Calculated properties

Ag2Fe2SeTe3 in C2 / HSE06 (remark: not the ground state) / unit-cell volume (16 atoms) 463.9 Å³
RbLiCl2 in Cmcm, orthorhombic / r²SCAN / unit-cell volume 428.8 Å³ / number of formula units Z 4
CdZn4O5 in I-4 / N12 / unit cell volume (20 atoms) 251.5 Å³
Hf5ZrN6 in P2/m / r²SCAN / conventional cell volume 139.0 Å³ / number of atoms in the cell 12
H2NiSeO5 in C2/c, monoclinic / PBE / volume of the unit cell 387.3 Å³ / number of atoms in the cell 36
BaHgF4 in P4/mmm, tetragonal / BLYP / unit cell volume 105.4 Å³ / number of formula units Z 1 / volume per atom 17.57 Å³
Pd in R-3m, rhombohedral / EAM (force field) / unit-cell volume (hexagonal axes, 9 atoms) 132.3 Å³
Ba2AuGa in R3m / r²SCAN / cell volume (hexagonal axes) 497.0 Å³ / number of atoms in the cell 12
Ni2SSe in P-4m2, tetragonal / SevenNet-0 (machine-learned potential) / cell volume V 69.23 Å³ / number of formula units Z 1 / volume per atom 17.31 Å³
AcFeMoO6 in P4/nmm, tetragonal / r2SCAN+U / volume of the conventional unit cell (18 atoms) 243.5 Å³
TiN / PBE / unit cell volume 76.61 Å³ / number of formula units Z 4 / volume per atom 9.576 Å³
CuPbAs in P42/mmc, tetragonal / optB88-vdW / unit-cell volume 169.8 Å³ / number of formula units Z 2